Computed values

DFT (r2SCAN) run on Nb₅CrMn₄ (P4/mmm, tetragonal) finished: conventional cell volume = 143.5 Å³, number of atoms in the cell = 10, volume per atom = 14.35 Å³
DFT (r2SCAN) run on ScRuSbO6 (P42nm) finished: unit cell volume (Z = 2) = 206.1 Å³
PET-OMAD-S (machine-learned potential) run on ordered IrAl₀.₇₅Ga₀.₂₅ (Im3̄m, cubic) finished: unit-cell volume = 215.2 Å³, number of atoms in the cell = 16, volume per atom = 13.45 Å³
r2SCAN+rVV10 run on Tl2SmP2S7 (C2/c) finished: unit-cell volume (96 atoms) = 2388 Å³